Computed values

At the r2SCAN+rVV10 level, triclinic RbSbSeS in P1̄, #2 shows a magnitude of the S quadrupole coupling constant of 21.1 MHz and a highest ν_NQR(S) of 11.5 MHz.

At the r2SCAN+rVV10 level, hexagonal K₃Rb₃Te₄S₂ in P6̄2m, #189 shows a magnitude of the K quadrupole coupling constant of 0.584 MHz, a highest ν_NQR(K) of 0.297 MHz, a Vzz(Te) of 86.0 ×10²¹ V/m², an EFG asymmetry (Te) of 0.00, a Vzz(S) of 28.9 ×10²¹ V/m² and an EFG asymmetry (S) of 0.00.

According to r²SCAN, TiFe6Ga in Cmmm has a magnitude of the Ga quadrupole coupling constant of 5.25 MHz and a highest ν_NQR(Ga) of 2.66 MHz.

At the r²SCAN level, tetragonal ZnCuRhHf in I4̄m2, #119 shows a magnitude of the Zn quadrupole coupling constant of 0.363 MHz and a highest ν_NQR(Zn) of 0.109 MHz.

According to r²SCAN, tetragonal Ni₂ScGe₂Si in I4/mmm, #139 has a magnitude of the Ge quadrupole coupling constant of 50.8 MHz, a highest ν_NQR(Ge) of 8.47 MHz, a Vzz(Si) of -0.78 ×10²¹ V/m² and an EFG asymmetry (Si) of 0.00.

At the r2SCAN+U level, rhombohedral MnTi₂P₃O₁₂ in R3̄c, #167 shows a magnitude of the Ti quadrupole coupling constant of 26.5 MHz, a highest ν_NQR(Ti) of 5.69 MHz, a Vzz(P) of 0.85 ×10²¹ V/m² and an EFG asymmetry (P) of 0.75.

At the r2SCAN+U level, orthorhombic Fe₂ScO₅B in Pbam, #55 shows a magnitude of the B quadrupole coupling constant of 2.62 MHz and a highest ν_NQR(B) of 1.31 MHz.

According to r²SCAN, cubic Cu₄Pd₄Ba₃ in I4̄3m, #217 has a magnitude of the Pd quadrupole coupling constant of 170 MHz, a highest ν_NQR(Pd) of 51.1 MHz, a Vzz(Cu) of -5.89 ×10²¹ V/m², an EFG asymmetry (Cu) of 0.00, a magnitude of the Cu quadrupole coupling constant of 31.3 MHz and a highest ν_NQR(Cu) of 15.7 MHz.

At the r²SCAN level, hexagonal Ga₃Zr₁₀Sb₃ in P6̄2m, #189 shows a magnitude of the Sb quadrupole coupling constant of 132 MHz and a highest ν_NQR(Sb) of 35.5 MHz.

According to r²SCAN, hexagonal IrSrGe in P6₃/mmc, #194 has a magnitude of the Ge quadrupole coupling constant of 58.0 MHz and a highest ν_NQR(Ge) of 9.67 MHz.

According to r²SCAN, trigonal Mn₂EuP₂ in P3̄m1, #164 has a magnitude of the Mn quadrupole coupling constant of 13.1 MHz, a highest ν_NQR(Mn) of 3.93 MHz, a Vzz(P) of -1.11 ×10²¹ V/m² and an EFG asymmetry (P) of 0.00.